We ran r²SCAN shifted to the HSE06 gap on RaAlH5 [Pna21] and found that its refractive index at long wavelengths is 2.01, its electronic permittivity is 4.04, its refractive index at 589 nm is 2.07, its birefringence at long wavelengths is 0.018, its birefringence at 589 nm is 0.019 and its Abbe number is 22.
When the Al$_{0.5}$Ga$_{0.5}$As$_{0.625}$P$_{0.375}$/InAlP (68.75% In) heterojunction (substrate: GaAs(001)) is calculated with HSE06 with spin–orbit coupling, the electron barrier from the first layer into the second is 0.079 eV, the hole barrier from the first layer into the second is 0.179 eV, the calculated first layer's gap is 1.879 eV and the calculated second layer's gap is 2.137 eV.
We ran r²SCAN+rVV10 with HSE06 band edges on a N$_{S}$ center in ordered WSe$_{0.5}$S$_{1.5}$ [Pm] (Wyckoff site 1b, x = 0.33, y = 0.5, z = 0.24, growth conditions minimizing the defect formation energy) and found that its formation energy with Fermi level in mid gap is 0.76 eV.
When the (110) face of Y$_2$Co$_3$Si$_5$ [C2/c] (top layer Si, then 2 Co and, on the other side, top layer Y, then Si) is calculated with r2SCAN, the mean surface energy is 1.92 J/m² and the mean tensile surface stress averaged over directions is 1.1 N/m.
We ran r2SCAN on La$_3$Cu$_2$Zn$_4$ [C2/m] and found that its shear modulus is 19.3 GPa, its Young's modulus is 52.6 GPa, its Poisson ratio is 0.36, its density is 6.81 g/cm³, its hydrostatic bulk modulus is 61.9 GPa and its universal anisotropy index is 0.87.
We ran r²SCAN+rVV10 on Li$_2$ScPuTe$_4$ [P2/m] and found that its volume is 27.8 Å³/atom.
We ran r2SCAN on Tm$_2$FeC$_4$ [Ibam] and found that its mean Bader charge (Tm) is 1.86 e, its mean Bader charge (Fe) is 0.63 e and its mean Bader charge (C) is -1.09 e.
We ran r2SCAN on Sr$_2$Al$_2$GeO$_7$ [P2$_1$] (evaluated at temperature T = 300 K) and found that its median free path (heat carriers) is 61 nm, its median speed (heat carriers) is 3.2 km/s and its median lifetime (heat carriers) is 18 ps.
We ran r2SCAN on ZrNi$_2$Ge$_3$ [I4/mmm] and found that its plasma frequency is 3.73 eV, its rms Fermi velocity is 5.14 ×10⁵ m/s, its resistivity times mean free path is 19.5 ×10⁻¹⁶ Ω m², its lowest plasma frequency is 2.34 eV, its highest plasma frequency is 4.26 eV and its resistivity times mean free path along best axis is 14.9 ×10⁻¹⁶ Ω m².
When a Ba$_{Cu}$ center in BaCu$_2$Se$_2$ [Pnma] (Wyckoff position 4c at (0.06, 0.25, 0.89), growth conditions giving the defect its lowest formation energy) is calculated with r²SCAN with HSE06 band edges (remark: further charges may be stable), the formation energy with Fermi level in mid gap is 4.48 eV.
We ran r²SCAN+rVV10 on BaHfTe$_3$ [Pnma] and found that its density is 6.98 g/cm³, its energy above competing phases is -2 meV/atom and its cohesive energy is 4.72 eV/atom.
When Tl$_2$LaPuS$_4$ [P2/m] is calculated with r²SCAN+rVV10, the volume is 27.9 Å³/atom.